Computed values

| Formula | Space group | Method | Result |
|---|---|---|---|
| ClF4K2Tl | #123 | r²SCAN | cell volume 142.0 Å³; number of atoms in the cell 8 |
| CuLaOTe | #129 | revPBE+D3 | cell volume 155.5 Å³; number of formula units Z 2 |
| La2ScSn2 | Immm | PBEsol | cell volume 294.6 Å³; number of formula units Z 2 |
| S38Ta6TiV12W | #143 | r²SCAN | cell volume 1119 Å³; number of formula units Z 1; volume per atom 19.30 Å³ |
| Bi2Hf3Sc | #115 | GAM | cell volume 145.6 Å³; number of atoms in the cell 6 |
| Al2AsBi | #122 | PBEsol | cell volume (Z = 4) 431.4 Å³; volume per atom 26.96 Å³ |
| InSb3SeTe5 | #6 | LDA | cell volume (10 atoms) 295.1 Å³ |
| MoO6Sr3 | #163 | r²SCAN | cell volume (Z = 2) 326.6 Å³; volume per atom 16.33 Å³ |
| Ca10F2O24P5V | #6 | r²SCAN | cell volume 530.0 Å³; number of formula units Z 1 |
| Al3Rh | #187 | vdW-DF2 | cell volume (Z = 1) 66.90 Å³; volume per atom 16.73 Å³ |
| Br6STl2 | #225 | LAK | cell volume 1134 Å³; number of formula units Z 4 |
| In4PdPt7 | #2 | HSE06 | cell volume (12 atoms) 199.3 Å³; volume per atom 16.61 Å³ |